DFT results

Calculations on MgBr2·H2O [No. 62] with r2SCAN+rVV10 yield a distance to the next valence band of 0.00 eV.